Calculated properties

At the r2SCAN shifted to the HSE06 gap level, cubic PaBiRb<sub>2</sub>O<sub>6</sub> [#225] shows an E<sub>onset</sub> (direct absorption, α = 10/μm) of 3.45 eV, an optical absorption coefficient for vertical transitions at a wavelength of 589 nm of 0.00 per μm and an ideal solar conversion efficiency of a 0.5 micron thick PV cell without phonon-assisted absorption of 2.8 %.